r²SCAN run on TcAl4 (space group Cm) finished: spectral reflectance R(λ) at 450 nm = 52 %, spectral reflectance R(λ) at 550 nm = 50 %, spectral reflectance R(λ) at 633 nm = 48 %, spectral reflectance R(λ) at 650 nm = 48 %
r²SCAN run on MgTiPd4Zn2 (space group P4/mmm) finished: spectral reflectance R(λ) at 450 nm = 49 %, spectral reflectance R(λ) at 550 nm = 59 %, spectral reflectance R(λ) at 633 nm = 53 %, spectral reflectance R(λ) at 650 nm = 53 %
r²SCAN run on BaMgAlGe2 (space group I-4m2) finished: spectral reflectance R(λ) at 450 nm = 54 %, spectral reflectance R(λ) at 550 nm = 49 %, spectral reflectance R(λ) at 633 nm = 45 %, spectral reflectance R(λ) at 650 nm = 44 %
r²SCAN+rVV10 run on PtAsTe4 (space group C2/m) finished: spectral reflectance R(λ) at 450 nm = 70 %, spectral reflectance R(λ) at 550 nm = 70 %, spectral reflectance R(λ) at 633 nm = 72 %, spectral reflectance R(λ) at 650 nm = 73 %
r²SCAN run on La2ZrPt3Si4 (space group P-4m2) finished: spectral reflectance R(λ) at 450 nm = 48 %, spectral reflectance R(λ) at 550 nm = 49 %, spectral reflectance R(λ) at 633 nm = 50 %, spectral reflectance R(λ) at 650 nm = 51 %
r²SCAN run on TmRu4B4 (space group I41/acd) finished: spectral reflectance R(λ) at 450 nm = 53 %, spectral reflectance R(λ) at 550 nm = 56 %, spectral reflectance R(λ) at 633 nm = 56 %, spectral reflectance R(λ) at 650 nm = 56 %
r²SCAN run on Sr2Pd4Bi3 (space group Cmce) finished: spectral reflectance R(λ) at 450 nm = 44 %, spectral reflectance R(λ) at 550 nm = 45 %, spectral reflectance R(λ) at 633 nm = 52 %, spectral reflectance R(λ) at 650 nm = 53 %
r²SCAN run on Ba2CuAu6Ga (space group R-3m) finished: spectral reflectance R(λ) at 450 nm = 47 %, spectral reflectance R(λ) at 550 nm = 58 %, spectral reflectance R(λ) at 633 nm = 51 %, spectral reflectance R(λ) at 650 nm = 50 %
r²SCAN run on Y4Au5In (space group P4/mmm) finished: spectral reflectance R(λ) at 450 nm = 44 %, spectral reflectance R(λ) at 550 nm = 56 %, spectral reflectance R(λ) at 633 nm = 59 %, spectral reflectance R(λ) at 650 nm = 60 %
r²SCAN run on Ta3Mn2Ru (space group P4/mmm) finished: spectral reflectance R(λ) at 450 nm = 57 %, spectral reflectance R(λ) at 550 nm = 57 %, spectral reflectance R(λ) at 633 nm = 55 %, spectral reflectance R(λ) at 650 nm = 55 %
r²SCAN+rVV10 run on Ti3Te4Se2 (space group P3m1) finished: spectral reflectance R(λ) at 450 nm = 32 %, spectral reflectance R(λ) at 550 nm = 36 %, spectral reflectance R(λ) at 633 nm = 34 %, spectral reflectance R(λ) at 650 nm = 36 %
r²SCAN run on Ti2Zn3 (space group I4/mmm) finished: spectral reflectance R(λ) at 450 nm = 48 %, spectral reflectance R(λ) at 550 nm = 49 %, spectral reflectance R(λ) at 633 nm = 53 %, spectral reflectance R(λ) at 650 nm = 54 %
r²SCAN run on ScSbSe (space group P4/nmm) finished: spectral reflectance R(λ) at 450 nm = 36 %, spectral reflectance R(λ) at 550 nm = 42 %, spectral reflectance R(λ) at 633 nm = 39 %, spectral reflectance R(λ) at 650 nm = 39 %
r²SCAN run on CaLaCu2 (space group P21/m) finished: spectral reflectance R(λ) at 450 nm = 46 %, spectral reflectance R(λ) at 550 nm = 59 %, spectral reflectance R(λ) at 633 nm = 62 %, spectral reflectance R(λ) at 650 nm = 63 %
r²SCAN run on TiAgAl (space group Imma) finished: spectral reflectance R(λ) at 450 nm = 44 %, spectral reflectance R(λ) at 550 nm = 51 %, spectral reflectance R(λ) at 633 nm = 56 %, spectral reflectance R(λ) at 650 nm = 57 %
r²SCAN run on Ti3Ni5P4 (space group Pm) finished: spectral reflectance R(λ) at 450 nm = 46 %, spectral reflectance R(λ) at 550 nm = 50 %, spectral reflectance R(λ) at 633 nm = 49 %, spectral reflectance R(λ) at 650 nm = 49 %
r²SCAN run on VWCo6 (space group P-6m2) finished: spectral reflectance R(λ) at 450 nm = 68 %, spectral reflectance R(λ) at 550 nm = 69 %, spectral reflectance R(λ) at 633 nm = 67 %, spectral reflectance R(λ) at 650 nm = 67 %
r²SCAN run on Ca3InGa2 (space group P4/mmm) finished: spectral reflectance R(λ) at 450 nm = 53 %, spectral reflectance R(λ) at 550 nm = 64 %, spectral reflectance R(λ) at 633 nm = 70 %, spectral reflectance R(λ) at 650 nm = 70 %
r²SCAN run on SrPtAu2In (space group Imm2) finished: spectral reflectance R(λ) at 450 nm = 52 %, spectral reflectance R(λ) at 550 nm = 54 %, spectral reflectance R(λ) at 633 nm = 59 %, spectral reflectance R(λ) at 650 nm = 60 %
r²SCAN run on Ni2S (space group Cmc21) finished: spectral reflectance R(λ) at 450 nm = 49 %, spectral reflectance R(λ) at 550 nm = 45 %, spectral reflectance R(λ) at 633 nm = 47 %, spectral reflectance R(λ) at 650 nm = 47 %
r²SCAN run on TaNi3Zn2 (space group P4/mmm) finished: spectral reflectance R(λ) at 450 nm = 49 %, spectral reflectance R(λ) at 550 nm = 55 %, spectral reflectance R(λ) at 633 nm = 63 %, spectral reflectance R(λ) at 650 nm = 63 %
r²SCAN run on YIr2GaB (space group Cmcm) finished: spectral reflectance R(λ) at 450 nm = 43 %, spectral reflectance R(λ) at 550 nm = 47 %, spectral reflectance R(λ) at 633 nm = 49 %, spectral reflectance R(λ) at 650 nm = 49 %
r²SCAN run on Sr3Pt2Sn4 (space group C2/m) finished: spectral reflectance R(λ) at 450 nm = 50 %, spectral reflectance R(λ) at 550 nm = 57 %, spectral reflectance R(λ) at 633 nm = 57 %, spectral reflectance R(λ) at 650 nm = 56 %
r²SCAN+rVV10 run on Ba6Sn2NF (space group Fm-3m) finished: spectral reflectance R(λ) at 450 nm = 34 %, spectral reflectance R(λ) at 550 nm = 38 %, spectral reflectance R(λ) at 633 nm = 40 %, spectral reflectance R(λ) at 650 nm = 39 %